Computed values

Formula & Space group & Case & Functional & Result \\
\hline
tetragonal SnNi$_2$Hf$_2$ & P4$_2$/mnm & (101) surface plane, film 9.7 angstroms in thickness & HSE03 & density of states within about 0.2 eV of the Fermi energy 0.464 states/eV per atom \\
tetragonal Pd$_3$Pt$_4$Mn & I4/mmm & - & revTPSS & density of states within about 0.2 eV of the Fermi energy 1.181 states/eV per atom; spin polarization around the Fermi energy 12.14 %; largest single-site spin moment (m$_{max}$) 3.812 μB \\
monoclinic SnTiSe$_2$Te$_2$ & C2/m & - & MS0 & density of states within about 0.2 eV of the Fermi energy 0.422 states/eV per atom \\
cubic MnSi$_4$ & Im$\bar{3}$m & at the lattice parameters of MnGe$_4$ & OFR2 & density of states within about 0.2 eV of the Fermi energy 0.557 states/eV per atom; spin polarization around the Fermi energy 20.42 %; largest single-site spin moment (m$_{max}$) 2.543 μB \\